Simulation summary

Calculations on WIrO5 [Amm2] with SevenNet-l3i5 (machine-learned potential) yield a volume of the unit cell (14 atoms) of 188.7 Å³. With r2SCAN, we obtain for CaN4 [I4/mmm] a volume of the conventional unit cell (Z = 2) of 134.8 Å³. With r2SCAN, we obtain for MgPd3Au4 [C222] a cell volume of 261.3 Å³ and a number of formula units Z of 2. With LDA, we obtain for AlN a unit-cell volume of 40.58 Å³ and a number of atoms in the cell of 4. With SevenNet-0 (machine-learned potential), we obtain for CsAgF2 [R-3m] a cell volume (hexagonal axes, Z = 3) of 253.4 Å³ and a volume per atom of 21.11 Å³. Calculations on Ta2Zr3VN6 [P-6m2] with PBEsol yield a unit cell volume (12 atoms) of 129.1 Å³. With PBEsol, we obtain for Ba4SrCa3Te8 [R-3m] a unit-cell volume (hexagonal axes, 48 atoms) of 1775 Å³. With PBEsol, we obtain for InAgS2 [P-4m2] a cell volume of 95.17 Å³ and a number of atoms in the cell of 4. Calculations on GaAl3Sb3As [R3m] with PET-OMAD-S (machine-learned potential) yield a unit cell volume (hexagonal axes, 24 atoms) of 656.9 Å³ and a volume per atom of 27.37 Å³. With r2SCAN+rVV10, we obtain for C10H10F4N3NbO [Cc] a cell volume (116 atoms) of 1129 Å³. Calculations on GaInP2 [R-3m] with PET-OMat-S (machine-learned potential) yield a cell volume (hexagonal axes) of 229.7 Å³ and a number of formula units Z of 3. Calculations on Ti2GeO6 [Ibam] with r2SCAN+rVV10 yield a volume of the unit cell of 567.7 Å³, a number of formula units Z of 4 and a volume per atom of 15.77 Å³.